DFT results

Ta2Nb [I4/mmm] was studied in DFT-PBEsol, where its unit-cell volume equals 105.6 Å³, its number of atoms in the cell equals 6 and its volume per atom equals 17.59 Å³.
In(HCO2)2(OH) [I-42d] was studied in DFT (r2SCAN), where its volume of the unit cell (88 atoms) equals 954.8 Å³.
As2Te2S [R-3m] was studied in r2SCAN+D4, where its cell volume V (hexagonal axes, 15 atoms) equals 386.7 Å³.
Within DFT (r2SCAN), FeCoSn4 [I422] (remark: doubtful) is found to have a volume of the unit cell (12 atoms) of 228.3 Å³.